Simulation summary

Within r²SCAN, NiCuAl3 (Cmcm) is found to have a total spin moment of 0.00 μB per formula unit. Bi2CuFeO6 (R3) was studied in LMBJ (remark: not the ground state), where its magnetic moment equals 3.0 μB/formula unit. Within r2SCAN+rVV10, AlRhSe3 (R3m) is found to have a total spin moment per formula unit of 0.00 μB. Within r2SCANh, strontium iron arsenide (I4/mmm) (remark: in its own antiferromagnetic order) is found to have a magnetic moment per formula unit of 0.00 μB. Within r²SCAN, B2NbOs (Amm2) is found to have a magnetic moment per formula unit of 0.00 μB. Within r²SCAN, Co4CuNi4 (I4/mmm) is found to have a net magnetic moment per formula unit of 10.2 μB. Within r²SCAN, Fe3Ni3S3Se5 (Cm) is found to have a total magnetic moment of 0.22 μB/formula unit. RbCuMg3Te4 (Pm) was studied in HSEsol, where its total spin moment equals 0.00 μB/formula unit. FeNb2Ta3 (Cmmm) was studied in r2SCAN+rVV10, where its net magnetic moment equals 0.49 μB per formula unit. Within r2SCAN+rVV10, CuBrCl4 (C2/c) is found to have a net moment of 0.00 μB/formula unit. Within r²SCAN, Ga2Hf5N6 (P-3m1) is found to have a magnetic moment of 0.00 μB per formula unit. Ga3Ir2 (P-3m1) was studied in r²SCAN, where its total spin moment equals 0.00 μB/formula unit.